Simulation summary

Calculations on P42/nmc ZrO2(101) on Pm-3m NiAl(111) with r2SCAN+rVV10 (remark: it rests on a soft mode; this method missed its lab check) yield a cross-plane DC dielectric constant of the film of 48.9.